When Ag1 F6 Pt1 (R-3) (ε = +3% along [1-100], all other strain components zero) is calculated with PET-MAD-S 1.6 (machine-learned potential), the strain-induced change in total energy is 1.514 meV atom⁻¹ and the applied uniaxial stress (σ > 0 for tension) is 1.047 GPa.
We ran r2SCAN+SOC on Ir2 Pb3 Sn1 (Pn-3m) (sheared by +3% between the [001] and [110] axes) and found that its strain-induced change in total energy is 1.561 meV atom⁻¹ and its σ_shear is 0.712 GPa.
We ran LDA on Si (Ia-3) (+3.6% uniaxial strain along [001], other dimensions held) and found that its strain-induced change in total energy is 13.06 meV atom⁻¹ and its applied uniaxial stress (σ > 0 for tension) is 6.499 GPa.
We ran PBEsol on ordered ZnS0.5Se0.5 (I-42d) (biaxially strained by -1% in the (110) plane) and found that its strain-induced change in total energy is 1.723 meV atom⁻¹ and its mean in-plane stress σ_∥ (positive = tensile) is -1.338 GPa.
We ran rigid-ion Morse (force field) on modified spinel Zn2SiO4 (biaxially strained by +3% in the (001) plane) and found that its strain-induced change in total energy is 15.15 meV atom⁻¹ and its mean in-plane stress σ_∥ (positive = tensile) is 7.910 GPa.
We ran r2SCAN on Co4 Si3 Zn1 (R3) (ε_biax = -2.4% in the (0001) plane, all other strains zero) (remark: doubtful) and found that its strain-induced change in total energy is 22.25 meV atom⁻¹.
When wurtzite GaP (biaxially strained by +1.5% in the (11-20) plane) is calculated with PBEsol, the strain-induced change in total energy is 4.859 meV atom⁻¹ and the mean in-plane stress σ_∥ (positive = tensile) is 2.703 GPa.
We ran r2SCAN on FrCsPb2F6 (Fm-3m) (-2.4% biaxial strain in the (111) plane) and found that its strain-induced change in total energy is 4.125 meV atom⁻¹ and its mean in-plane stress σ_∥ (positive = tensile) is -1.202 GPa.
When ordered W0.5Mo0.5O3 (R3m) (+2% uniaxial strain parallel to [0001]) is calculated with mBEEF, the strain-induced change in total energy is 2.114 meV atom⁻¹ and the applied uniaxial stress (σ > 0 for tension) is 2.679 GPa.
We ran PET-OMAD-S+D3(BJ) (machine-learned potential) on As1 Ca1 Mg1 P1 Sr1 (Cmc2_1) (ε_biax = +3.6% in the (100) plane, all other strains zero) and found that its strain-induced change in total energy is 18.21 meV atom⁻¹ and its mean in-plane stress σ_∥ (positive = tensile) is 3.148 GPa.
When Be1 S1 (P-3m1) (biaxially strained by -1% in the (0001) plane) is calculated with r2SCAN+D3(BJ), the strain-induced change in total energy is 2.219 meV atom⁻¹ and the mean in-plane stress σ_∥ (positive = tensile) is -2.326 GPa.
When wolframite InTaO4 (sheared by +4.5% between the [100] and [010] axes) is calculated with r2SCAN, the strain-induced change in total energy is 5.751 meV atom⁻¹ and the σ_shear is 3.378 GPa.
We ran PBEsol on rutile SnO2 (P4_2/mnm) (biaxially strained by -1% in the (110) plane) and found that its strain-induced change in total energy is 4.306 meV atom⁻¹ and its mean in-plane stress σ_∥ (positive = tensile) is -5.371 GPa.
We ran PET-OMat-S (machine-learned potential) on antifluorite Mg2C (biaxially strained by +1.5% in the (110) plane) and found that its strain-induced change in total energy is 3.044 meV atom⁻¹ and its mean in-plane stress σ_∥ (positive = tensile) is 2.410 GPa.
When Ag3 Pd5 (Cmmm) (+0.8% uniaxial strain parallel to [010]) is calculated with EAM (force field), the strain-induced change in total energy is 0.197 meV atom⁻¹ and the applied uniaxial stress (σ > 0 for tension) is 0.513 GPa.
When Fe4 Mg1 Ti1 (F-43m) (+1% uniaxial strain parallel to [111]) is calculated with SevenNet-0 (machine-learned potential), the strain-induced change in total energy is 0.763 meV atom⁻¹ and the applied uniaxial stress (σ > 0 for tension) is 1.884 GPa.
We ran LDA on Al1 Sb1 (sheared by +0.75% between the [110] and [001] axes) and found that its strain-induced change in total energy is 0.189 meV atom⁻¹ and its σ_shear is 0.285 GPa.
We ran MACE-MPA-0 (machine-learned potential) on GeS2 (I-42d) (+2% biaxial strain in the (100) plane) and found that its strain-induced change in total energy is 3.542 meV atom⁻¹ and its mean in-plane stress σ_∥ (positive = tensile) is 1.085 GPa.
We ran PET-MAD-S 1.6 (machine-learned potential) on B19 MoRh (ε = +2.4% along [100], all other strain components zero) and found that its strain-induced change in total energy is 11.17 meV atom⁻¹ and its applied uniaxial stress (σ > 0 for tension) is 10.12 GPa.
When Fe1 Pd1 Pt2 (P4/mmm) (+0.75% uniaxial strain parallel to [110]) is calculated with PET-OMat-S (machine-learned potential), the strain-induced change in total energy is 0.573 meV atom⁻¹ and the applied uniaxial stress (σ > 0 for tension) is 1.599 GPa.
We ran MACE-MPA-0 (machine-learned potential) on CsAlS2 (C2/c) (+2.4% uniaxial strain along [010], other dimensions held) and found that its strain-induced change in total energy is 1.136 meV atom⁻¹ and its applied uniaxial stress (σ > 0 for tension) is 0.463 GPa.
When MgSiO3 post-perovskite (Cmcm) (-2% uniaxial strain along [010]) is calculated with PET-OMat-S+D3(BJ) (machine-learned potential), the strain-induced change in total energy is 3.926 meV atom⁻¹ and the applied uniaxial stress (σ > 0 for tension) is -7.712 GPa.
We ran SevenNet-0 (machine-learned potential) on Ag2 In1 (Cmcm) (biaxially strained by -1.5% in the (001) plane) and found that its strain-induced change in total energy is 1.620 meV atom⁻¹ and its mean in-plane stress σ_∥ (positive = tensile) is -0.890 GPa.
When Ni4 Sb1 Zr1 (F-43m) (biaxially strained by -1.2% in the (001) plane) is calculated with PET-OMat-S (machine-learned potential), the strain-induced change in total energy is 1.467 meV atom⁻¹ and the mean in-plane stress σ_∥ (positive = tensile) is -1.397 GPa.